DFT results

| compound | space group | theory | remark | result |
|---|---|---|---|---|
| Rb$_2$Zr(IO$_3$)$_6$ | R-3, no. 148 | DFT (r2SCAN) | - | ∂E$_g$/∂p -76.5 meV/GPa; calculated band gap volume deformation potential 2.00 eV; calculated logarithmic volume derivative of the minimum direct bandgap 0.76 eV; K 26.1 GPa |
| 63HfO$_2$-19.9Al$_2$O$_3$-17.1Ta$_2$O$_5$ glass (mol%) | - | r2SCAN+rVV10 | a learned potential made the glass; this method failed its lab check; its conductivities tend to be low | AF thermal conductivity at 100 K 0.368 W/(m K); AF thermal conductivity at 150 K 0.519 W/(m K); AF thermal conductivity at 200 K 0.638 W/(m K); AF thermal conductivity at 250 K 0.729 W/(m K); AF thermal conductivity at 400 K 0.884 W/(m K); AF thermal conductivity at 500 K 0.935 W/(m K) |